Compound; Space group; Case; Functional; Remark; Conduction-band effective mass [m_e]; measured
C6H4N2Se; P21/c, no. 14; -; r2SCAN+rVV10; -; 3.60; -
CuAuCdSiTe4; I-4, no. 82; -; HSE; -; 0.08; -
ordered BaTe0.2Se0.8; Immm, no. 71; -; GGA-PBEsol; doubtful; 0.40; -
KNaPH; P3m1, no. 156; ε_[11-20] = +1.5%, uniaxial; GGA-PBEsol; -; 0.27; -
CdIn2S4; R-3m, no. 166; lattice fixed to that of CdBi2S4; rSCAN; -; 0.39; unstrained CdIn2S4 (Fd-3m): electron mass 0.17 m_e (Faraday effect)
HgZnSSe; P63mc; -; GGA-PBEsol; doubtful: the gap is so narrow that the bands may be inverted; 0.03; -
LaTaO4; Pbca; -; r²SCAN; -; 0.60; -
Fr2CuScCl6; Fm-3m; -; r2SCAN+rVV10; -; 8.30; -
C7H7N2NdO8; P-1, no. 2; -; r2SCAN+rVV10; -; 6.10; -
ordered NaMg0.5Zn0.5As; P-4m2, no. 115; -; MS2; -; 0.10; -
arsenopyrite-type IrN2; -; -; r²SCAN; -; 1.60; -
vacancy-ordered double perovskite Rb2TiCl6; Fm-3m; -; r2SCAN+rVV10; -; 3.50; -
NaBCl4; Cmcm, no. 63; -; DFT-LDA; -; 0.43; -
NaSnP; P63mc; -; r2SCAN+rVV10; -; 0.31; -
C5H6N4OS; C2/c, no. 15; -; r2SCAN+rVV10; -; 2.60; -
CsGaSbH; P3m1, no. 156; -; r2SCAN+rVV10; -; 0.09; -
Al2HfO5; Cmcm, no. 63; -; r²SCAN; -; 1.00; -
FrNaHgSe2; Cmme, no. 67; -; r2SCAN+rVV10; -; 0.34; -
Na4ZnPd3O8; C2/m, no. 12; -; r²SCAN; -; 0.71; -
Cs3Er(PO4)2; P-3m1, no. 164; -; r²SCAN; -; 0.53; -
Fr5ReO6; C2/m, no. 12; -; r²SCAN; -; 0.42; -
CaLaSbTe; R3m; -; MVS; -; 0.33; -
Cs2K2OI2; I4/mmm, no. 139; -; DFT-LDA; -; 0.32; -
Sr2Ge; Fm-3m, no. 225; -; r²SCAN; -; 0.59; -
K4SrNp3O12; Im-3m, no. 229; -; r²SCAN; -; 3.00; -
CuFeI2Br2; P1; -; r2SCAN+U+rVV10; -; 11.00; -
BaAsO3; Fm-3m, no. 225; -; GGA-PBEsol; -; 0.24; -
SnHPO3; Cc; -; r2SCAN+rVV10; -; 1.90; -
RbBeBr3; Cmc21, no. 36; -; r2SCAN-L; -; 0.38; -
TlCu2NbS4; Ama2, no. 40; -; r²SCAN; -; 1.40; -
Cs2CuFe3F12; P-1, no. 2; -; r2SCAN+U; -; 11.00; -
YCuS2; C2/m, no. 12; -; DFT-LDA; -; 0.78; -